Calculated properties

## Fe3IrPt2 [P4/mmm]
r2SCAN results
plasma frequency ωp: 3.50 eV
r.m.s. Fermi speed: 3.54 ×10⁵ m/s
ρ0 × λ: 15.1 ×10⁻¹⁶ Ω m²
lowest Drude plasma frequency: 3.17 eV
largest principal plasma frequency: 4.07 eV
electrical resistivity times electron mean free path (ρ·λ) for transport along the best axis: 11.6 ×10⁻¹⁶ Ω m²

## LaPdZn3 [P6_3/mmc]
r2SCAN results
plasma frequency ωp: 3.42 eV
r.m.s. Fermi speed: 4.17 ×10⁵ m/s
ρ0 × λ: 18.8 ×10⁻¹⁶ Ω m²
lowest Drude plasma frequency: 3.41 eV
largest principal plasma frequency: 3.42 eV
electrical resistivity times electron mean free path (ρ·λ) for transport along the best axis: 18.6 ×10⁻¹⁶ Ω m²

## CoPt2Zn [Pmmm]
r2SCAN results
plasma frequency ωp: 6.30 eV
r.m.s. Fermi speed: 7.67 ×10⁵ m/s
ρ0 × λ: 10.5 ×10⁻¹⁶ Ω m²
lowest Drude plasma frequency: 5.44 eV
largest principal plasma frequency: 6.70 eV
electrical resistivity times electron mean free path (ρ·λ) for transport along the best axis: 8.61 ×10⁻¹⁶ Ω m²

## SrPtGa [Pnma]
r2SCAN results
plasma frequency ωp: 3.71 eV
r.m.s. Fermi speed: 3.84 ×10⁵ m/s
ρ0 × λ: 15.3 ×10⁻¹⁶ Ω m²
lowest Drude plasma frequency: 3.39 eV
largest principal plasma frequency: 4.24 eV
electrical resistivity times electron mean free path (ρ·λ) for transport along the best axis: 13.2 ×10⁻¹⁶ Ω m²

## Ta2Nb2Ru [I4/mmm]
r2SCAN results
plasma frequency ωp: 5.61 eV
r.m.s. Fermi speed: 6.10 ×10⁵ m/s
ρ0 × λ: 10.2 ×10⁻¹⁶ Ω m²
lowest Drude plasma frequency: 3.87 eV
largest principal plasma frequency: 6.30 eV
electrical resistivity times electron mean free path (ρ·λ) for transport along the best axis: 7.89 ×10⁻¹⁶ Ω m²

## Cr2P (dichromium phosphide) [Pnma]
r2SCAN results
plasma frequency ωp: 1.55 eV
r.m.s. Fermi speed: 1.33 ×10⁵ m/s
ρ0 × λ: 30.5 ×10⁻¹⁶ Ω m²
lowest Drude plasma frequency: 1.37 eV
largest principal plasma frequency: 1.79 eV
electrical resistivity times electron mean free path (ρ·λ) for transport along the best axis: 24.9 ×10⁻¹⁶ Ω m²

## Y4Bi2SbSe [P2/m]
r2SCAN+rVV10 results
plasma frequency ωp: 3.52 eV
r.m.s. Fermi speed: 7.36 ×10⁵ m/s
ρ0 × λ: 29.4 ×10⁻¹⁶ Ω m²
lowest Drude plasma frequency: 3.45 eV
largest principal plasma frequency: 3.58 eV
electrical resistivity times electron mean free path (ρ·λ) for transport along the best axis: 28.5 ×10⁻¹⁶ Ω m²

## Ti9Ta4Al11 [Cmmm]
r2SCAN results
plasma frequency ωp: 2.83 eV
r.m.s. Fermi speed: 3.09 ×10⁵ m/s
ρ0 × λ: 20.8 ×10⁻¹⁶ Ω m²
lowest Drude plasma frequency: 2.51 eV
largest principal plasma frequency: 3.32 eV
electrical resistivity times electron mean free path (ρ·λ) for transport along the best axis: 15.5 ×10⁻¹⁶ Ω m²

## Ag5Cl7 [P-1]
r2SCAN+rVV10 results
plasma frequency ωp: 1.94 eV
r.m.s. Fermi speed: 3.17 ×10⁵ m/s
ρ0 × λ: 43.9 ×10⁻¹⁶ Ω m²
lowest Drude plasma frequency: 0.20 eV
largest principal plasma frequency: 3.08 eV
electrical resistivity times electron mean free path (ρ·λ) for transport along the best axis: 18.3 ×10⁻¹⁶ Ω m²

## LiNiUSe3 [P2_1/m]
r2SCAN results
plasma frequency ωp: 1.20 eV
r.m.s. Fermi speed: 1.63 ×10⁵ m/s
ρ0 × λ: 62.0 ×10⁻¹⁶ Ω m²
lowest Drude plasma frequency: 0.36 eV
largest principal plasma frequency: 1.48 eV
electrical resistivity times electron mean free path (ρ·λ) for transport along the best axis: 36.1 ×10⁻¹⁶ Ω m²

## LaIr2Sn4 [Pnma]
r2SCAN results
plasma frequency ωp: 2.84 eV
r.m.s. Fermi speed: 5.13 ×10⁵ m/s
ρ0 × λ: 33.5 ×10⁻¹⁶ Ω m²
lowest Drude plasma frequency: 1.34 eV
largest principal plasma frequency: 4.19 eV
electrical resistivity times electron mean free path (ρ·λ) for transport along the best axis: 16.2 ×10⁻¹⁶ Ω m²

## MoCoGe [Pnma]
r2SCAN results
plasma frequency ωp: 1.93 eV
r.m.s. Fermi speed: 2.01 ×10⁵ m/s
ρ0 × λ: 28.6 ×10⁻¹⁶ Ω m²
lowest Drude plasma frequency: 1.85 eV
largest principal plasma frequency: 1.98 eV
electrical resistivity times electron mean free path (ρ·λ) for transport along the best axis: 27.5 ×10⁻¹⁶ Ω m²

## TaP (tantalum phosphide) [P-6m2]
r2SCAN results
plasma frequency ωp: 2.17 eV
r.m.s. Fermi speed: 4.44 ×10⁵ m/s
ρ0 × λ: 50.8 ×10⁻¹⁶ Ω m²
lowest Drude plasma frequency: 1.94 eV
largest principal plasma frequency: 2.56 eV
electrical resistivity times electron mean free path (ρ·λ) for transport along the best axis: 37.7 ×10⁻¹⁶ Ω m²

## Y3C [R-3m]
r2SCAN results
plasma frequency ωp: 1.27 eV
r.m.s. Fermi speed: 1.95 ×10⁵ m/s
ρ0 × λ: 65.8 ×10⁻¹⁶ Ω m²
lowest Drude plasma frequency: 1.14 eV
largest principal plasma frequency: 1.50 eV
electrical resistivity times electron mean free path (ρ·λ) for transport along the best axis: 49.4 ×10⁻¹⁶ Ω m²

## Sc3Zn [Immm]
r2SCAN results
plasma frequency ωp: 2.79 eV
r.m.s. Fermi speed: 2.96 ×10⁵ m/s
ρ0 × λ: 20.2 ×10⁻¹⁶ Ω m²
lowest Drude plasma frequency: 2.22 eV
largest principal plasma frequency: 3.48 eV
electrical resistivity times electron mean free path (ρ·λ) for transport along the best axis: 14.4 ×10⁻¹⁶ Ω m²

## Ba2ZnSbTe5 [Cmc2_1]
r2SCAN+rVV10 results
plasma frequency ωp: 3.32 eV
r.m.s. Fermi speed: 8.17 ×10⁵ m/s
ρ0 × λ: 39.6 ×10⁻¹⁶ Ω m²
lowest Drude plasma frequency: 0.13 eV
largest principal plasma frequency: 4.20 eV
electrical resistivity times electron mean free path (ρ·λ) for transport along the best axis: 24.3 ×10⁻¹⁶ Ω m²

## Pd12PtZn3 [P4/mmm]
r2SCAN results
plasma frequency ωp: 4.63 eV
r.m.s. Fermi speed: 3.07 ×10⁵ m/s
ρ0 × λ: 8.71 ×10⁻¹⁶ Ω m²
lowest Drude plasma frequency: 4.05 eV
largest principal plasma frequency: 4.90 eV
electrical resistivity times electron mean free path (ρ·λ) for transport along the best axis: 8.10 ×10⁻¹⁶ Ω m²

## Co3PdGa4 [Pmmm]
r2SCAN results
plasma frequency ωp: 4.47 eV
r.m.s. Fermi speed: 6.05 ×10⁵ m/s
ρ0 × λ: 15.7 ×10⁻¹⁶ Ω m²
lowest Drude plasma frequency: 3.13 eV
largest principal plasma frequency: 5.28 eV
electrical resistivity times electron mean free path (ρ·λ) for transport along the best axis: 11.1 ×10⁻¹⁶ Ω m²

## Ni2Pd5Au2 [P-1]
r2SCAN results
plasma frequency ωp: 4.85 eV
r.m.s. Fermi speed: 4.56 ×10⁵ m/s
ρ0 × λ: 12.3 ×10⁻¹⁶ Ω m²
lowest Drude plasma frequency: 4.71 eV
largest principal plasma frequency: 5.01 eV
electrical resistivity times electron mean free path (ρ·λ) for transport along the best axis: 11.2 ×10⁻¹⁶ Ω m²

## Pd5Pt2In2 [C2/m]
r2SCAN results
plasma frequency ωp: 5.32 eV
r.m.s. Fermi speed: 6.15 ×10⁵ m/s
ρ0 × λ: 11.3 ×10⁻¹⁶ Ω m²
lowest Drude plasma frequency: 4.49 eV
largest principal plasma frequency: 5.76 eV
electrical resistivity times electron mean free path (ρ·λ) for transport along the best axis: 9.85 ×10⁻¹⁶ Ω m²

## Pd2PtAu [R-3m]
r2SCAN results
plasma frequency ωp: 5.95 eV
r.m.s. Fermi speed: 4.27 ×10⁵ m/s
ρ0 × λ: 7.54 ×10⁻¹⁶ Ω m²
lowest Drude plasma frequency: 4.92 eV
largest principal plasma frequency: 6.40 eV
electrical resistivity times electron mean free path (ρ·λ) for transport along the best axis: 6.50 ×10⁻¹⁶ Ω m²

## Ca3In2Ga4 [C2/m]
r2SCAN results
plasma frequency ωp: 3.25 eV
r.m.s. Fermi speed: 5.06 ×10⁵ m/s
ρ0 × λ: 25.2 ×10⁻¹⁶ Ω m²
lowest Drude plasma frequency: 2.43 eV
largest principal plasma frequency: 3.70 eV
electrical resistivity times electron mean free path (ρ·λ) for transport along the best axis: 20.0 ×10⁻¹⁶ Ω m²

## CrFe2Ir [I-4m2]
r2SCAN results
plasma frequency ωp: 4.09 eV
r.m.s. Fermi speed: 3.83 ×10⁵ m/s
ρ0 × λ: 13.6 ×10⁻¹⁶ Ω m²
lowest Drude plasma frequency: 3.80 eV
largest principal plasma frequency: 4.61 eV
electrical resistivity times electron mean free path (ρ·λ) for transport along the best axis: 11.5 ×10⁻¹⁶ Ω m²

## MoPd3Pt12 [P4/mmm]
r2SCAN results
plasma frequency ωp: 4.20 eV
r.m.s. Fermi speed: 2.73 ×10⁵ m/s
ρ0 × λ: 9.11 ×10⁻¹⁶ Ω m²
lowest Drude plasma frequency: 2.63 eV
largest principal plasma frequency: 4.80 eV
electrical resistivity times electron mean free path (ρ·λ) for transport along the best axis: 7.33 ×10⁻¹⁶ Ω m²

## YTaRu2 [P4/mmm]
r2SCAN results
plasma frequency ωp: 3.40 eV
r.m.s. Fermi speed: 4.39 ×10⁵ m/s
ρ0 × λ: 22.3 ×10⁻¹⁶ Ω m²
lowest Drude plasma frequency: 3.30 eV
largest principal plasma frequency: 3.45 eV
electrical resistivity times electron mean free path (ρ·λ) for transport along the best axis: 22.3 ×10⁻¹⁶ Ω m²

## VW2Mo [P4/mmm]
r2SCAN results
plasma frequency ωp: 6.56 eV
r.m.s. Fermi speed: 8.47 ×10⁵ m/s
ρ0 × λ: 10.4 ×10⁻¹⁶ Ω m²
lowest Drude plasma frequency: 6.46 eV
largest principal plasma frequency: 6.74 eV
electrical resistivity times electron mean free path (ρ·λ) for transport along the best axis: 9.98 ×10⁻¹⁶ Ω m²

## Y3Fe2Ge4 [C2/m]
r2SCAN results
plasma frequency ωp: 1.60 eV
r.m.s. Fermi speed: 2.03 ×10⁵ m/s
ρ0 × λ: 43.1 ×10⁻¹⁶ Ω m²
lowest Drude plasma frequency: 1.27 eV
largest principal plasma frequency: 1.88 eV
electrical resistivity times electron mean free path (ρ·λ) for transport along the best axis: 32.6 ×10⁻¹⁶ Ω m²

## Sr3Ga4Ge4 [C2/m]
r2SCAN results
plasma frequency ωp: 3.13 eV
r.m.s. Fermi speed: 6.04 ×10⁵ m/s
ρ0 × λ: 33.4 ×10⁻¹⁶ Ω m²
lowest Drude plasma frequency: 2.18 eV
largest principal plasma frequency: 3.93 eV
electrical resistivity times electron mean free path (ρ·λ) for transport along the best axis: 25.8 ×10⁻¹⁶ Ω m²

## SrIr [Cmcm]
r2SCAN results
plasma frequency ωp: 3.50 eV
r.m.s. Fermi speed: 5.50 ×10⁵ m/s
ρ0 × λ: 22.4 ×10⁻¹⁶ Ω m²
lowest Drude plasma frequency: 2.79 eV
largest principal plasma frequency: 4.38 eV
electrical resistivity times electron mean free path (ρ·λ) for transport along the best axis: 14.7 ×10⁻¹⁶ Ω m²

## Y3Sc [Pmmn]
r2SCAN results
plasma frequency ωp: 2.61 eV
r.m.s. Fermi speed: 3.07 ×10⁵ m/s
ρ0 × λ: 23.5 ×10⁻¹⁶ Ω m²
lowest Drude plasma frequency: 2.18 eV
largest principal plasma frequency: 3.30 eV
electrical resistivity times electron mean free path (ρ·λ) for transport along the best axis: 15.4 ×10⁻¹⁶ Ω m²

## AuZn2 [Pnma]
r2SCAN results
plasma frequency ωp: 7.69 eV
r.m.s. Fermi speed: 11.6 ×10⁵ m/s
ρ0 × λ: 10.1 ×10⁻¹⁶ Ω m²
lowest Drude plasma frequency: 6.71 eV
largest principal plasma frequency: 8.59 eV
electrical resistivity times electron mean free path (ρ·λ) for transport along the best axis: 8.69 ×10⁻¹⁶ Ω m²

## Ti4AlC2Bi [P-6m2]
r2SCAN results
plasma frequency ωp: 4.09 eV
r.m.s. Fermi speed: 4.97 ×10⁵ m/s
ρ0 × λ: 15.5 ×10⁻¹⁶ Ω m²
lowest Drude plasma frequency: 1.91 eV
largest principal plasma frequency: 4.82 eV
electrical resistivity times electron mean free path (ρ·λ) for transport along the best axis: 11.4 ×10⁻¹⁶ Ω m²